First-principles data

- ScMo5 (Cmmm): HSE06 hybrid DFT θ_D from elastic constants 450.6 K
- LaPaSe4 (P4/mmm): HSE06 hybrid DFT theoretical minimum direct band gap 0.97 eV, theoretical SOC-corrected band gap 0.67 eV, theoretical spin-orbit-corrected direct band-gap energy 0.77 eV
- Ca2ZnMoO6 (P21/c): r2SCAN meta-GGA mean atoms-in-molecules (AIM) charge on Ca 1.61 e, mean atoms-in-molecules (AIM) charge on Zn 1.40 e, mean atoms-in-molecules (AIM) charge on Mo 2.85 e, mean atoms-in-molecules (AIM) charge on O -1.25 e
- HfF4·3H2O (P21/c): r2SCAN+rVV10 Pugh's ratio B/G 2.36, longitudinal sound velocity v_L 3.62 km/s, speed of sound (transverse waves) 1.88 km/s, Debye-averaged speed of sound 2.11 km/s, T_Debye 301 K, minimum lattice thermal conductivity 0.95 W/(m K)
- Ga2Ti2O7 (P2_1/c), cadmium on the gallium site (CdGa), sublattice concentration 1/8: RS-DDH theoretical HOMO-LUMO energy gap ΔE_HL 3.086 eV, cell spin magnetic moment 1 Bohr magnetons, maximum site-projected spin moment 0.757 Bohr magnetons
- CaCu8As4 (I4/m): r2SCAN meta-GGA CIELAB lightness L* 74, CIELAB a* -2, CIELAB b* 1, C*_ab 2
- C13H14CdCl2N2 (P2/c): r2SCAN+rVV10 C44 7.6 GPa, C55 6.6 GPa, C66 10.5 GPa, C15 -1.4 GPa, C25 0.3 GPa, C35 -1.0 GPa
- Ir2PtNi (I-4m2), (001) biaxial strain, ε = -0.75%: HSE06 hybrid DFT theoretical energy gap 0.0 eV
- beta-K2SO4-type caesium selenate: r2SCAN meta-GGA density of states effective mass for electrons 0.52 m₀, CB effective density of states at 300 K 9.5e+18 cm^-3, ΔE to next CB 0.73 eV, m_h 13 m₀, valence-band density-of-states effective mass 16 m₀, N_V (300 K) 1.6e+21 cm^-3
- LiUSn2S5 (Cmc2_1): r2SCAN+rVV10 mean atoms-in-molecules (AIM) charge on Li 0.88 e, mean atoms-in-molecules (AIM) charge on U 2.15 e, mean atoms-in-molecules (AIM) charge on Sn 1.08 e, mean atoms-in-molecules (AIM) charge on S -1.04 e
- Cu3Al (P6_3/mmc): r2SCAN meta-GGA net spin moment 0.0 μ_B/atom
- arsenious sulfide (As2S3) (P6_3): HSE06 hybrid DFT theoretical minimum direct band gap 2.53 eV [observed: As2S3 (phase not stated): smallest direct gap = 2.9 eV (single crystal, 10 K, strong direct-transition edge, optical absorption)]
- KGaUCl6 (P-31c): r2SCAN+U K 3p orbital occupancy per atom 6.0, occupied K 3p band center relative to the valence band maximum -12.72 eV, Ga 4s orbital occupancy per atom 2.0, occupied Ga 4s band center relative to the valence band maximum -2.58 eV, Ga 4p orbital occupancy per atom 0.8, U 6d orbital occupancy per atom 2.1
- Sr3Ag2Ge4 (C2/m): r2SCAN meta-GGA N_4d(E_F) of Sr in states/(eV·Sr atom) 0.48, N_4d(E_F) of Ag in states/(eV·Ag atom) 0.073, N_4s(E_F) of Ge in states/(eV·Ge atom) 0.023, N_4p(E_F) of Ge in states/(eV·Ge atom) 0.48
- Y3PdZn3Si2 (P31m): MS-PBEl N(E) within ~0.4 eV of E_F 0.402 states/eV per atom
- Sc2Zr2FeRuCo2 (I4mm): AM05 volume 15 Å3/atom
- NiPd3Ge4 (Pm): SevenNet-l3i5 (machine-learned potential) volume 16 Å3/atom
- Zr2SeS (P2_1/m): GGA-PBEsol N(E) within ~0.4 eV of E_F 0.589 states/eV per atom, energy relative to the ordered Imma structure -19.27 meV atom⁻¹
- B1 magnesium selenide: r2SCAN meta-GGA electron effective mass m* 0.31 m₀
- Hf3ZnGa3 (C2/m): r2SCAN meta-GGA ⟨V_Bader⟩(Hf) 16.1 Å3, ⟨V_Bader⟩(Zn) 16.1 Å3, ⟨V_Bader⟩(Ga) 19.8 Å3
- TaV2Te6 (C2/m): r2SCAN+rVV10 ⟨V_Bader⟩(Ta) 15.6 Å3, ⟨V_Bader⟩(V) 11.5 Å3, ⟨V_Bader⟩(Te) 33.0 Å3
- Sc2MgGa2 (P4/mbm), (100) surface plane, top layer Mg, then Ga: r2SCAN meta-GGA vacuum work function 3.8 eV
- BaAs2B2O7 (R32): GGA-PBEsol hole effective mass (harmonic mean over directions) 1.293 m₀, Voigt–Reuss–Hill shear modulus 41.20 GPa, isotropic Young's modulus in the Voigt–Reuss–Hill (VRH) scheme 107.5 GPa, elastic tensor component C11 208.0 GPa, elastic tensor component C12 70.95 GPa
- Mg2HfB6 (Cmmm): GGA-PBEsol volume 10 Å3/atom
- Au4AgIn (C2/m): GGA-PBEsol N(E) within ~0.2 eV of E_F 0.318 states/eV per atom, Voigt–Reuss–Hill shear modulus 19.57 GPa, isotropic Young's modulus in the Voigt–Reuss–Hill (VRH) scheme 56.16 GPa, Poisson's ratio (Voigt–Reuss–Hill average) 0.434, polycrystalline P-wave velocity 3.255 km/s, v_t (polycrystal) 1.108 km/s
- La3NiPt (P2_1/m): r2SCAN meta-GGA C11 63.6 GPa, C12 37.3 GPa, C13 33.3 GPa, C22 80.6 GPa, C23 40.1 GPa, C33 44.6 GPa
- Chevrel phase CaMo6S8, (11-20) surface plane: r2SCAN meta-GGA (remark: on (11−20), C next to Mo, H to Mo and S) activation barrier E_a for CH4(ads) dissociation calculated with the r2SCAN functional 1.52 eV, r2SCAN E_act for surface dissociation of CH4 (gas-phase initial state) 1.266 eV, energy of the CH4 dissociation transition state with the r2SCAN functional 1.27 eV
- K2NaRuF6 (P21/c): r2SCAN meta-GGA root-mean-square displacement of K along one axis at 298 K 0.154 Å, root-mean-square displacement of Na along one axis at 298 K 0.105 Å, root-mean-square displacement of Ru along one axis at 298 K 0.085 Å, root-mean-square displacement of F along one axis at 298 K 0.153 Å
- Ti8Co2PdSb4 (I-42m): r2SCAN meta-GGA net spin moment 0.0 μ_B/atom
- Ni2Pt3Zn (P4/mmm): r2SCAN meta-GGA optical dielectric constant (real part, 633 nm) -6.6, ε″(633 nm) 21
- LiSeAsO (Cm): DFT-LDA (remark: doubtful: it includes the strain energy of another functional's geometry) E_f -1.0 eV atom⁻¹
- Tm2Pd2Pb (P4/mbm): r2SCAN meta-GGA ε″ (interband, 3 eV) 14, ε″ (interband, 5 eV) 6.5